MnNi3 [R-3m] was studied in r2SCAN, where its resistivity times mean free path along worst axis equals 13.4 ×10⁻¹⁶ Ω m² and its spin polarisation of current equals 56 %.